Hf3Sc/ZrO2 interface / r2SCAN meta-GGA (remark: a learned potential made the glass) / work function of the parted electrode: 3.35 eV / unrelaxed work of separation: 4.76 J/m²
crystalline TaV/HfO2 interface, with 4.5 O/nm² at the interface / r2SCAN meta-GGA (remark: a learned potential made the glass) / work function of the parted electrode: 5.073 eV / unrelaxed work of separation: 4.080 J/m²